Simulation summary

crystal & symmetry & functional & remark & total spin moment [μB per formula unit] \\
\hline
uranium arsenide & R-3m, #166 & DFT-PBE & - & 0.00 \\
CoCd3S4 & Amm2, #38 & DFT-PBEsol & another spin order may be lower & 2.99 \\
BaCaTi2O6 & P4/mmm & DFT-HSE06 & - & 0.00 \\
PSBr & P21/c, #14 & r2SCAN+D4 & - & 0.00 \\
GaFe9Ge2 & P63/mmc, #194 & DFT-r2SCAN & - & 22.79 \\
Sc4Sb3Te & Cmmm, #65 & DFT-r2SCAN & - & 0.00 \\
CrRhTlO6 & P312, #149 & DFT-PBEsol & - & 0.02 \\
Sn2V2S5Se3 & Cm, #8 & rVV10 & another spin order may be lower & 0.77 \\
La2Rh5B4 & Fmmm & DFT-r2SCAN & - & 0.00 \\
Al6La & P42/mnm, #136 & DFT-r2SCAN & - & 0.00 \\
AlCuF6 & P-3, #147 & DFT-HSE06 & doubtful; another spin order may be lower & 0.67 \\
magnesium iron hydride & Fm-3m, #225 & DFT-r2SCAN & - & 0.00 \\
Sc2GeTe & R-3m, #166 & DFT-HSE06 & - & 0.00 \\
NaCs3S2 & Ibam, #72 & r2SCAN+rVV10 & - & 0.00 \\
Cr2Zn2K2O7 & Pnn2, #34 & DFT-r2SCAN & another spin order may be lower & 4.00 \\
MnCa3O4 & C2/m, #12 & r2SCAN+U & - & 0.00 \\
Ir4U3Ge4 & Immm, #71 & DFT-r2SCAN & the magnetic order is undecided & 0.00 \\
colinowensite (Han purple) & - & DFT-r2SCAN & - & 0.00 \\
barium indium tantalate & Fm-3m, #225 & DFT-HSE06 & - & 0.00 \\
Cr2LaSi2C & P4/mmm, #123 & DFT-r2SCAN & - & 0.00 \\
Sc4TbS5 & I4/m, #87 & DFT-PBEsol & 4f moments left out & 0.00 \\
lutetium monosilicide & Cmcm, #63 & DFT (LDA) & - & 0.00 \\
Ni3Pt3Al2 & Fmmm & optB88-vdW & another spin order may be lower & 1.14 \\
CuRuCo6Ta4 & Cm, #8 & DFT-PBEsol & another spin order may be lower & 2.12 \\
Ti2GaAl4Ge & Cmmm & DFT-PBEsol & - & 0.00 \\
AlCoSc & Pnma, #62 & DFT-r2SCAN & - & 0.00 \\
Cs2AgF4 & Cmce & r2SCAN0 & - & 1.00 \\
SrHF & F-43m & optB86b-vdW & - & 0.00 \\
YVO3 & Pnma & r2SCAN+rVV10 & - & 2.0 \\
Cu8PtMn2 & C2/m, #12 & DFT (LDA) & not the ground state & 7.61 \\
NbTaO2N2 & Pc, #7 & r2SCANh & - & 0.00 \\
YSeF & R-3m & r2SCAN+rVV10 & - & 0.00 \\